{"compound": "AlN", "space_group": "P63/mmc", "method": "DFT-PBE", "volume of the conventional unit cell (Z = 2) [Å³]": 34.45, "volume per atom [Å³]": 8.612}
{"compound": "BaGa2Si2Sr", "space_group": "Pmm2", "method": "DFT-PBEsol", "cell volume (6 atoms) [Å³]": 147.4}
{"compound": "Al3Hf2Pd", "space_group": "R-3m", "method": "DFT-PBEsol", "cell volume V (hexagonal axes, 18 atoms) [Å³]": 300.2}
{"compound": "STi3", "space_group": "Cmcm", "method": "OFR2", "volume of the unit cell (Z = 4) [Å³]": 237.3, "volume per atom [Å³]": 14.83}
{"compound": "AuBa2", "space_group": "P-3m1", "method": "DFT-PBE", "unit cell volume (Z = 1) [Å³]": 151.5}
{"compound": "HfCo4Ge6", "space_group": "I-42m", "method": "DFT-r2SCAN", "cell volume V (Z = 2) [Å³]": 321.1}
{"compound": "Au3NbTe4", "space_group": "P63/mmc", "method": "DFT-r2SCAN", "conventional cell volume (Z = 2) [Å³]": 402.6}
{"compound": "Ga3Hf3Ta2", "space_group": "P63/mcm", "method": "PET-OMat-S (machine-learned potential)", "unit cell volume (16 atoms) [Å³]": 297.9}